VMoRh6 in P-6m2 | r²SCAN | electric field gradient Vzz at V: -1.45 ×10²¹ V/m² | asymmetry parameter η of the V EFG tensor: 0.00 | V quadrupolar coupling magnitude: 1.82 MHz | V NQR frequency ν_NQR (highest line): 0.391 MHz | electric field gradient Vzz at Mo: -2.43 ×10²¹ V/m² | asymmetry parameter η of the Mo EFG tensor: 0.00
CaAgSn2 in I4/mmm | r²SCAN | electric field gradient Vzz at Ca: 0.28 ×10²¹ V/m² | asymmetry parameter η of the Ca EFG tensor: 0.00 | Ca quadrupolar coupling magnitude: 0.274 MHz | Ca NQR frequency ν_NQR (highest line): 0.059 MHz | electric field gradient Vzz at Ag: 1.29 ×10²¹ V/m² | asymmetry parameter η of the Ag EFG tensor: 0.00
Ba5Pb2I2 in Cmce | r2SCAN+rVV10 | electric field gradient Vzz at Pb: 15.6 ×10²¹ V/m² | asymmetry parameter η of the Pb EFG tensor: 0.54 | electric field gradient Vzz at I: -2.37 ×10²¹ V/m² | asymmetry parameter η of the I EFG tensor: 0.53 | I quadrupolar coupling magnitude: 39.4 MHz | I NQR frequency ν_NQR (highest line): 11.3 MHz
C3H9Cl3GaSb in Pnma | r2SCAN+rVV10 | electric field gradient Vzz at Ga: -1.70 ×10²¹ V/m² | asymmetry parameter η of the Ga EFG tensor: 0.90 | Ga quadrupolar coupling magnitude: 7.03 MHz | Ga NQR frequency ν_NQR (highest line): 3.96 MHz | electric field gradient Vzz at Sb: -9.61 ×10²¹ V/m² | asymmetry parameter η of the Sb EFG tensor: 0.17
CaBi7Ti6O24 in P1 | r²SCAN | electric field gradient Vzz at Ca: -1.29 ×10²¹ V/m² | asymmetry parameter η of the Ca EFG tensor: 0.43 | Ca quadrupolar coupling magnitude: 1.27 MHz | Ca NQR frequency ν_NQR (highest line): 0.268 MHz
Cd2Zn2TeSe3 in C2 | r2SCAN+rVV10 | electric field gradient Vzz at Te: -1.29 ×10²¹ V/m² | asymmetry parameter η of the Te EFG tensor: 0.17
MgMnAs in P4/nmm | r²SCAN | electric field gradient Vzz at Mg: -1.36 ×10²¹ V/m² | asymmetry parameter η of the Mg EFG tensor: 0.09 | Mg quadrupolar coupling magnitude: 6.54 MHz | Mg NQR frequency ν_NQR (highest line): 1.96 MHz | electric field gradient Vzz at Mn: 1.88 ×10²¹ V/m² | asymmetry parameter η of the Mn EFG tensor: 0.18
Sc2FeAl3 in R-3m | r²SCAN | electric field gradient Vzz at Sc: 1.02 ×10²¹ V/m² | asymmetry parameter η of the Sc EFG tensor: 0.00 | Sc quadrupolar coupling magnitude: 5.41 MHz | Sc NQR frequency ν_NQR (highest line): 1.16 MHz | electric field gradient Vzz at Fe: 0.22 ×10²¹ V/m² | asymmetry parameter η of the Fe EFG tensor: 0.00
Rb3YAc2O6 in C2/m | r²SCAN | electric field gradient Vzz at Y: 6.18 ×10²¹ V/m² | asymmetry parameter η of the Y EFG tensor: 0.00 | electric field gradient Vzz at Ac: 49.6 ×10²¹ V/m² | asymmetry parameter η of the Ac EFG tensor: 0.01
LiGaThCl6 in P-31c | r2SCAN+rVV10 | electric field gradient Vzz at Li: -0.016 ×10²¹ V/m² | asymmetry parameter η of the Li EFG tensor: 0.00 | Li quadrupolar coupling magnitude: 0.016 MHz | Li NQR frequency ν_NQR (highest line): 0.008 MHz | electric field gradient Vzz at Ga: -0.022 ×10²¹ V/m² | asymmetry parameter η of the Ga EFG tensor: 0.00
Y2CO in R-3m | r²SCAN | electric field gradient Vzz at Y: 2.78 ×10²¹ V/m² | asymmetry parameter η of the Y EFG tensor: 0.00 | electric field gradient Vzz at C: 0.44 ×10²¹ V/m² | asymmetry parameter η of the C EFG tensor: 0.00 | electric field gradient Vzz at O: -1.51 ×10²¹ V/m² | asymmetry parameter η of the O EFG tensor: 0.00
K3Bi2ScTe6 in C2/m | r2SCAN+rVV10 | electric field gradient Vzz at Bi: -1.79 ×10²¹ V/m² | asymmetry parameter η of the Bi EFG tensor: 0.12 | Bi quadrupolar coupling magnitude: 18.2 MHz | Bi NQR frequency ν_NQR (highest line): 3.04 MHz | electric field gradient Vzz at Sc: 0.34 ×10²¹ V/m² | asymmetry parameter η of the Sc EFG tensor: 0.50
IrSnP in P21/c | r²SCAN | electric field gradient Vzz at Sn: 16.8 ×10²¹ V/m² | asymmetry parameter η of the Sn EFG tensor: 0.24 | electric field gradient Vzz at P: -3.76 ×10²¹ V/m² | asymmetry parameter η of the P EFG tensor: 0.45
Hf3Mo3AsP2 in P-62m | r²SCAN | electric field gradient Vzz at Hf: 13.7 ×10²¹ V/m² | asymmetry parameter η of the Hf EFG tensor: 0.91 | Hf quadrupolar coupling magnitude: 1115 MHz | Hf NQR frequency ν_NQR (highest line): 218 MHz | electric field gradient Vzz at Mo: 4.42 ×10²¹ V/m² | asymmetry parameter η of the Mo EFG tensor: 0.61
Ti2CrCo in P4/mmm | r²SCAN | electric field gradient Vzz at Ti: 0.60 ×10²¹ V/m² | asymmetry parameter η of the Ti EFG tensor: 0.53 | Ti quadrupolar coupling magnitude: 3.55 MHz | Ti NQR frequency ν_NQR (highest line): 0.739 MHz | electric field gradient Vzz at Cr: -2.49 ×10²¹ V/m² | asymmetry parameter η of the Cr EFG tensor: 0.00
FeNiCu in Imm2 | r²SCAN | electric field gradient Vzz at Cu: -0.32 ×10²¹ V/m² | asymmetry parameter η of the Cu EFG tensor: 0.89 | Cu quadrupolar coupling magnitude: 1.71 MHz | Cu NQR frequency ν_NQR (highest line): 0.962 MHz
Y5RhIn2 in Pbam | r²SCAN | electric field gradient Vzz at Rh: -14.0 ×10²¹ V/m² | asymmetry parameter η of the Rh EFG tensor: 0.67 | electric field gradient Vzz at In: 11.6 ×10²¹ V/m² | asymmetry parameter η of the In EFG tensor: 0.12 | In quadrupolar coupling magnitude: 217 MHz | In NQR frequency ν_NQR (highest line): 36.1 MHz
NaBr·2H2O in P21/c | r2SCAN+rVV10 | electric field gradient Vzz at Na: -0.66 ×10²¹ V/m² | asymmetry parameter η of the Na EFG tensor: 0.58 | Na quadrupolar coupling magnitude: 1.67 MHz | Na NQR frequency ν_NQR (highest line): 0.879 MHz | electric field gradient Vzz at Br: 2.91 ×10²¹ V/m² | asymmetry parameter η of the Br EFG tensor: 0.36
Bi4ZnO9 in P2/c | r²SCAN | electric field gradient Vzz at Zn: -5.46 ×10²¹ V/m² | asymmetry parameter η of the Zn EFG tensor: 0.22 | Zn quadrupolar coupling magnitude: 16.1 MHz | Zn NQR frequency ν_NQR (highest line): 4.79 MHz
AgIr5S8 in F-43m | r²SCAN | electric field gradient Vzz at Ag: 0.00 ×10²¹ V/m²
K6Ti2O7 in P21/c | r²SCAN | electric field gradient Vzz at Ti: 3.23 ×10²¹ V/m² | asymmetry parameter η of the Ti EFG tensor: 0.26 | Ti quadrupolar coupling magnitude: 19.3 MHz | Ti NQR frequency ν_NQR (highest line): 4.11 MHz
C12H12Cl4Cu2N6 in C2/c | r2SCAN+rVV10 | electric field gradient Vzz at Cu: -10.0 ×10²¹ V/m² | asymmetry parameter η of the Cu EFG tensor: 0.38 | Cu quadrupolar coupling magnitude: 53.3 MHz | Cu NQR frequency ν_NQR (highest line): 27.3 MHz
Hf4ZnPN2 in P-6m2 | r²SCAN | electric field gradient Vzz at Zn: -11.2 ×10²¹ V/m² | asymmetry parameter η of the Zn EFG tensor: 0.00 | Zn quadrupolar coupling magnitude: 33.1 MHz | Zn NQR frequency ν_NQR (highest line): 9.92 MHz | electric field gradient Vzz at P: 0.87 ×10²¹ V/m² | asymmetry parameter η of the P EFG tensor: 0.00
Mn2Ni9Ir in P4/mmm | r²SCAN | electric field gradient Vzz at Mn: 0.08 ×10²¹ V/m² | asymmetry parameter η of the Mn EFG tensor: 0.00 | Mn quadrupolar coupling magnitude: 0.628 MHz | Mn NQR frequency ν_NQR (highest line): 0.188 MHz